Task: estimate the r2SCAN with HSE06 band edges result for Ba replacing K (Ba(K)) in Na2KBO3 in #59 (optimal growth conditions for forming the defect).
Answer: formation energy with Fermi level in mid gap -0.05 eV

Q: What does r2SCAN+rVV10 with HSE06 band edges give for the Te vacancy (V(Te)) in smirnite (Bi2O5Te) (optimal growth conditions for forming the defect) (remark: further charges may be stable)?
A: The formation energy with Fermi level in mid gap is 4.83 eV.

Q: What does r2SCAN+rVV10 with HSE06 band edges give for F replacing O (F(O)) in TmOI in #129 (optimal growth conditions for forming the defect) (remark: further charges may be stable)?
A: The formation energy with Fermi level in mid gap is -0.80 eV.

Task: estimate the r2SCAN+rVV10 with HSE06 band edges result for F replacing Se (F(Se)) in BiSb3Se6 in #11 (Wyckoff position 2e (0.76, 0.25, 0.24), at the chemical potential limit most favorable to the defect).
Answer: formation energy with Fermi level in mid gap 0.59 eV

Task: estimate the r2SCAN with HSE06 band edges result for the O vacancy (V(O)) in BaSi2O5 in #62 (defect on 8d at 0.09, 0.04, 0.76, under the growth conditions where it forms most easily) (remark: further charges may be stable).
Answer: formation energy with Fermi level in mid gap 0.93 eV

Q: What does r2SCAN+rVV10 with HSE06 band edges give for interstitial S (S(i)) in PrCsS2 in #166 (optimal growth conditions for forming the defect)?
A: The formation energy with Fermi level in mid gap is 1.21 eV.

Q: What does r2SCAN with HSE06 band edges give for Ho replacing Te (Ho(Te)) in paratellurite (TeO2) (optimal growth conditions for forming the defect)?
A: The formation energy with Fermi level in mid gap is 1.02 eV.

Q: What does r2SCAN+rVV10 with HSE06 band edges give for the H vacancy (V(H)) in C22H8F8 in #2 (2i site, fractional coordinates 0.52, 0.44, 0.86, growth regime where this defect forms most readily)?
A: The formation energy with Fermi level in mid gap is 1.81 eV.

Q: What does r2SCAN+rVV10 with HSE06 band edges give for Sb on In's site in In2AlSb3 in I-4m2 (in the growth that favours it most)?
A: The formation energy with Fermi level in mid gap is 1.27 eV.

Q: What does r2SCAN with HSE06 band edges give for the Ag vacancy (Vac(Ag)) in VZnAgO4 in #82 (chemical potentials set by the host's decomposition products) (remark: further charges may be stable)?
A: The formation energy with Fermi level in mid gap is 0.50 eV.

Task: estimate the r2SCAN+rVV10 with HSE06 band edges result for Sb on Se's site in δ-GaSe in P63mc (site 2b at 1/3 2/3 0.61, in the growth that favours it most).
Answer: formation energy with Fermi level in mid gap 0.71 eV

Q: What does r2SCAN with HSE06 band edges give for C on N's site in Ca3VN3 in Cmcm (site 8g at 0.19 0.62 0.25, in the growth that favours it most)?
A: The formation energy with Fermi level in mid gap is 1.20 eV.